DFT results

crystal  symmetry  functional  remark  result
Ca2CoMnO6  P21/c, no. 14  r²SCAN+U  -  conventional cell volume (20 atoms) 205.2 Å³
CsKNa2Zn4P4  I4mm, no. 107  PBEsol  -  conventional cell volume (24 atoms) 539.5 Å³; volume per atom 22.48 Å³
NbP  I41md, no. 109  PBEsol  -  conventional cell volume (Z = 4) 124.3 Å³
B2 MgAg  Pm-3m  LDA  -  conventional cell volume (Z = 1) 33.86 Å³
BaRhPuS3  Cmcm  r²SCAN  -  conventional cell volume 553.4 Å³; number of atoms in the cell 24
VFe  Pm-3m  r²SCAN  doubtful  conventional cell volume (Z = 1) 25.24 Å³
NbCoIr2  Cmcm, no. 63  r²SCAN  -  conventional cell volume 225.0 Å³; number of formula units Z 4
PuPt5  P6/mmm  r²SCAN  -  conventional cell volume (Z = 1) 109.7 Å³; volume per atom 18.28 Å³
CaIn4I4Br2  P4/mnc, no. 128  r²SCAN+rVV10  -  conventional cell volume (22 atoms) 764.3 Å³
MgCd2CoO4  R3m, no. 160  r²SCAN  not the ground state  conventional cell volume (hexagonal axes) 333.9 Å³; number of atoms in the cell 24
Re2Zn  I4/mmm, no. 139  PBEsol  -  conventional cell volume (Z = 2) 84.79 Å³
cubic Cu3N  -  TPSSh  -  conventional cell volume (4 atoms) 55.26 Å³; volume per atom 13.82 Å³